{"compound": "monoclinic NaYI₄", "space_group": "P2/m", "method": "DFT-HSE06", "calculated lowest direct bandgap [eV]": 3.24, "calculated energy gap including spin-orbit interaction [eV]": 2.88}
{"compound": "tetragonal KCaBi", "space_group": "P4/nmm", "method": "DFT-HSE06", "calculated lowest direct bandgap [eV]": 1.64, "calculated energy gap including spin-orbit interaction [eV]": 1.19}